Computed values

| Crystal | Symmetry | Functional | Cell volume (32 atoms) [Å³] | Volume per atom [Å³] |
|---|---|---|---|---|
| HgCuKCl5 | C2/c | r2SCAN+U+rVV10 | 841.9 | 26.31 |